Simulation summary

formula & symmetry & case & functional & result \\
\hline
NaLiLu2(NO3)8 & P1 & - & HSE06 & calculated energy gap 5.4 eV \\
Suzuki phase Li6MgBr8 & - & - & r2SCAN & density of states effective mass for electrons 0.35 m_e; N_C (300 K) 5.2e+18 cm⁻³; energy offset of the second conduction band from the first 0.75 eV; m_h 1.7 m_e; m_dh* 9.1 m_e; effective valence band density of states (300 K) 6.8e+20 cm⁻³ \\
βII-Li2FeSiO4(0 1 0) surface & - & outermost layer 2 Li, subsurface 2 O & r2SCAN+U & local magnetic moment of the topmost Fe atoms 3.30 μ_B \\
ordered Ba0.5Sr0.5O2 & Cmmm & +1% equibiaxial strain in (100) & r2SCAN+D4 & softest optical mode frequency at q = 0 (negative if unstable) -86.20 cm⁻¹; orientationally averaged electronic relative permittivity ε_r,∞ 3.223; zero-frequency electronic refractive index (directional average) 1.795 \\
CsYGeS3 & P2_1/m & - & r2SCAN+rVV10 & valence-band separation E_v1 − E_v2 0.71 eV \\
Ag2AlGaSe2Te2 & C2 & - & PBEsol & polycrystalline transverse sound velocity 1.766 km s⁻¹; Debye temperature from elastic constants 197.3 K \\
ScPt3 & P63/mmc & - & r2SCAN & unscreened plasma frequency 3.96 eV; rms Fermi velocity ⟨v_F²⟩^(1/2) 3.54 ×10⁵ m/s; ρ_0λ product 11.8 ×10⁻¹⁶ Ω m²; lowest plasma frequency ω_p 3.67 eV; Drude plasma energy (maximum over directions) 4.10 eV; electrical resistivity times electron mean free path (ρ·λ) for transport along the best axis 10.9 ×10⁻¹⁶ Ω m² \\
Zn2RhO4 & P4122 & - & r2SCAN & shortest Zn–O bond length 1.96 angstrom; shortest Rh–O bond length 1.98 angstrom \\